DFT results

With r2SCAN meta-GGA, we obtain for PbO2 (Pnma) an abs. cross section per particle volume (small sphere in water, 400–700 nm) of 8.4 μm²/μm³ and an abs. cross section per particle volume (small sphere in water, 700–1350 nm) of 3.2 μm²/μm³. With r2SCAN+rVV10 and r2SCAN, we obtain for ZnAl2TeSe3 (P1) (remark: signs depend on the cell's orientation) a d11 of -0.3 pC/N, a d12 of -0.2 pC/N, a d13 of 0.0 pC/N, a d14 of 2.2 pC/N, a d15 of 0.7 pC/N and a d16 of 0.0 pC/N. Calculations on Sc2NiPdC (P4/mmm) with r2SCAN meta-GGA yield a reflectance at 450 nm of 37 %, a reflectance at 550 nm of 53 %, a reflectance at 633 nm of 51 % and a reflectance at 650 nm of 52 %. With r2SCAN meta-GGA, we obtain for Pb2MgSe3 (Immm) (+3% biaxial strain in the (001) plane) (remark: doubtful) a conduction-band effective mass of 0.21 m₀. With r2SCAN with HSE06 band edges, we obtain for antisite Ge on the Hg sublattice in Hg2Ge2AsP3 (C2) (in the growth that favours it most) a charge-state +2 formation energy (E_F at the VB maximum) of 0.07 eV, a charge-state +1 formation energy (E_F at the VB maximum) of 0.55 eV and a charge-state 0 formation energy (E_F at the VB maximum) of 1.04 eV. With DFT (PBEsol), we obtain for Ti2Cr2C3 (R-3m) a computed energy gap of 0.00 eV. With r2SCAN+SOC, we obtain for Au5BiF8 (C2/m) a computed E_g (direct) of 0.815 eV. Calculations on CeIrCoSi2 (I-4m2) with MACE-MPA-0 (machine-learned potential) yield a formation energy per atom of -0.90 eV atom⁻¹.